Simulation summary

RbFeF4 in Pbcm
functional: r²SCAN+U
unit cell volume: 367.2 Å³
number of formula units Z: 4

Li2CeP2 in P-3m1
functional: r²SCAN
unit cell volume: 99.35 Å³
number of formula units Z: 1

Ba2Pb2ZnO7 in P-421m
functional: r²SCAN
unit cell volume: 450.7 Å³
number of formula units Z: 2

LiCaRh2In2 in P21/m
functional: r²SCAN
unit cell volume (12 atoms): 241.3 Å³

BaReAsO7 in P21
functional: r²SCAN
unit cell volume: 315.8 Å³
number of formula units Z: 2

Cs2Cd2Br3Cl3 in R-3m
functional: GGA-PBEsol
unit cell volume (hexagonal axes): 919.7 Å³
number of formula units Z: 3

Zr3Ta2Ir3N in P63/mcm
functional: r²SCAN
unit cell volume (18 atoms): 294.5 Å³
volume per atom: 16.36 Å³

Ca3Mn2O8 in R-3m
functional: r²SCAN+U
unit cell volume (hexagonal axes, Z = 3): 482.8 Å³